DFT results

Ti2SiO5 (No. 141)
functional: r²SCAN
unit cell volume (Z = 4): 372.2 Å³

ScInN2 (No. 166)
functional: GGA-PBEsol
unit cell volume (hexagonal axes): 142.6 Å³
number of atoms in the cell: 12

ZrTiO4 (No. 166)
functional: rigid-ion Morse (force field)
unit cell volume (hexagonal axes, 18 atoms): 189.4 Å³

CaRu2SiAs (P4/nmm)
functional: r2SCAN+rVV10
unit cell volume (10 atoms): 171.9 Å³

Cd2Zn5Cl12 (No. 1)
functional: r2SCAN+rVV10
unit cell volume (Z = 1): 467.8 Å³

Hg2Zn3Te2SSe2 (No. 8)
functional: Stillinger-Weber (force field)
unit cell volume: 522.7 Å³
number of formula units Z: 2
volume per atom: 26.13 Å³

Rb2Pd3Se4 (No. 70)
functional: r²SCAN
unit cell volume: 1974 Å³
number of formula units Z: 8

MnPt7Ge2 (No. 139)
functional: GGA-PBEsol
unit cell volume: 313.6 Å³
number of formula units Z: 2

Li5Cr2H13 (No. 12)
functional: r²SCAN
unit cell volume (Z = 2): 315.6 Å³

Ni5GeSb (No. 123)
functional: r²SCAN
unit cell volume: 90.58 Å³
number of formula units Z: 1

Ge18SnSi (No. 8)
functional: PET-OMat-S (machine-learned potential)
unit cell volume (40 atoms): 973.2 Å³

Cs2La2Ta3NbO14 (Cm)
functional: r²SCAN
unit cell volume (88 atoms): 1382 Å³
volume per atom: 15.70 Å³

B2 HfCo (Pm-3m)
functional: OFR2
unit cell volume: 31.58 Å³
number of formula units Z: 1

alpha-Bi
functional: vdW-DF-C09
unit cell volume (hexagonal axes): 209.0 Å³
number of atoms in the cell: 6
volume per atom: 34.84 Å³

Nb3VRu2 (No. 6)
functional: r²SCAN
unit cell volume: 94.56 Å³
number of atoms in the cell: 6

SmThGe2 (No. 63)
functional: r²SCAN
unit cell volume: 422.7 Å³
number of formula units Z: 4
volume per atom: 26.42 Å³

TiMn2Sn (Ama2)
functional: MACE-MPA-0 (machine-learned potential)
unit cell volume (Z = 4): 252.5 Å³
volume per atom: 15.78 Å³

Au (No. 12)
functional: LDA
unit cell volume: 100.3 Å³
number of atoms in the cell: 6

YFe4Ni3O12 (No. 204)
functional: PBE+U
unit cell volume: 415.2 Å³
number of atoms in the cell: 40

ScHfN (No. 187)
functional: GGA-PBEsol
unit cell volume: 90.38 Å³
number of atoms in the cell: 6

C36H30S6 (No. 2)
functional: rVV10
unit cell volume: 756.1 Å³
number of formula units Z: 1

C (Fd-3m)
functional: AM05
unit cell volume (8 atoms): 44.87 Å³
volume per atom: 5.608 Å³

TaRuCoZn (No. 216)
functional: PET-OMat-S (machine-learned potential)
unit cell volume: 223.2 Å³
number of atoms in the cell: 16

Ru5Ni2Ge4 (No. 156)
functional: r²SCAN
unit cell volume: 152.8 Å³
number of formula units Z: 1